Simulation summary

Crystal & Symmetry & System & Method & Remark & Result \\
\hline
rhombohedral PuBiNa2O6 & R3 & - & r2SCAN shifted to the HSE06 gap & - & refractive index at long wavelengths 2.60; electronic permittivity 6.76; refractive index at 589 nm 3.30; birefringence at long wavelengths 0.045; birefringence at 589 nm 0.495; onset of direct absorption at 1 per μm 1.83 eV \\
Co2NiGa8 & Cmmm & - & r2SCAN & - & volume 15.6 Å³ per atom \\
trigonal Ag6Br5Cl & P3m1 & - & r2SCAN+rVV10 & - & electron density of states mass 0.29 m_e; effective density of conduction states at 300 K 4e+18 per cm³; distance to the next conduction band 0.57 eV; hole mass 3.4 m_e; hole density of states mass 4.0 m_e; effective density of valence states at 300 K 2e+20 per cm³ \\
tetragonal Zn2AcPN4 & I-42m & +2.25% (100) biaxial strain, out-of-plane dimension fixed & PBEsol & without LO-TO splitting & top optical phonon 808 cm⁻¹ \\
Bi4SeS & P-3m1 & - & HSE06 & doubtful: it includes the strain energy of another functional's geometry & energy of formation -0.12 eV per atom \\
cubic CuI(110)/CdSnAs2(110) heterojunction & - & - & r2SCAN+rVV10 with dielectric-dependent hybrid r2SCAN band edges & not checked against measurements & valence offset (film less substrate) -0.42 eV; conduction offset (film less substrate) 2.33 eV \\
orthorhombic Co3Fe2Er & Cmmm & - & r2SCAN & 4f moments left out & largest atomic moment 2.89 μB; magnetisation 1.38 T; size of the spin polarisation at Fermi level 47 %; lead of parallel spins over the best other order 136 meV per magnetic atom \\
orthorhombic NbLi2O3 & Immm & - & r2SCAN & - & interband ε2 (3 eV) 0.02; interband ε2 (5 eV) 5.1 \\
CeNiBr6 & P-31m & - & r2SCAN+U+rVV10 & - & largest spin moment within a sphere 1.62 μB \\
tetragonal ordered CaMg0.5Zn1.5Au2 & P-4m2 & - & r2SCAN & - & permittivity at 633 nm (ε1) -15; permittivity at 633 nm (ε2) 9.1 \\
Hf5SnN8 & C2/m & - & r2SCAN & - & volume 13.1 Å³ per atom \\
PbCuF4 & I4/mcm & - & r2SCAN & - & sizes of spin moments (with spin-orbit coupling, Cu) 0.75 μB \\